DFT results

amorphous Zr60Ti40 oxide by r2SCAN+rVV10 (remark: a learned potential made the glass) → Cahill-Pohl minimum thermal conductivity at 300 K 1.1 W/(m K), Cahill-Pohl minimum thermal conductivity at high temperature 1.3 W/(m K), longitudinal speed of sound 6.18 km/s, transverse speed of sound 3.27 km/s
a-Sb32Se63S5 by r2SCAN+rVV10 (remark: a learned potential made the glass; its conductivities tend to be high) → Cahill-Pohl minimum thermal conductivity at 300 K 0.28 W/(m K), Cahill-Pohl minimum thermal conductivity at high temperature 0.28 W/(m K), longitudinal speed of sound 2.33 km/s, transverse speed of sound 1.26 km/s
a-In13Ge25Se62 by r2SCAN+rVV10 (remark: a learned potential made the glass; its conductivities tend to be high) → Cahill-Pohl minimum thermal conductivity at 300 K 0.32 W/(m K), Cahill-Pohl minimum thermal conductivity at high temperature 0.32 W/(m K), longitudinal speed of sound 2.58 km/s, transverse speed of sound 1.42 km/s
a-Ge25Te12Se63 by r2SCAN+rVV10 (remark: a learned potential made the glass; its conductivities tend to be high) → Cahill-Pohl minimum thermal conductivity at 300 K 0.24 W/(m K), Cahill-Pohl minimum thermal conductivity at high temperature 0.25 W/(m K), longitudinal speed of sound 2.12 km/s, transverse speed of sound 1.14 km/s
amorphous 64.9HfO2·13.5Y2O3·11.5Al2O3·10.1La2O3 by r2SCAN+rVV10 (remark: a learned potential made the glass) → Cahill-Pohl minimum thermal conductivity at 300 K 0.94 W/(m K), Cahill-Pohl minimum thermal conductivity at high temperature 1.0 W/(m K), longitudinal speed of sound 5.03 km/s, transverse speed of sound 2.69 km/s
amorphous 92.5SiO2·7.5B2O3 by r2SCAN+rVV10 (remark: a learned potential made the glass) → Cahill-Pohl minimum thermal conductivity at 300 K 1.0 W/(m K), Cahill-Pohl minimum thermal conductivity at high temperature 1.1 W/(m K), longitudinal speed of sound 5.55 km/s, transverse speed of sound 3.34 km/s
amorphous Sn49In31Al20 oxide by r2SCAN+rVV10 (remark: a learned potential made the glass) → Cahill-Pohl minimum thermal conductivity at 300 K 0.99 W/(m K), Cahill-Pohl minimum thermal conductivity at high temperature 1.1 W/(m K), longitudinal speed of sound 5.44 km/s, transverse speed of sound 2.75 km/s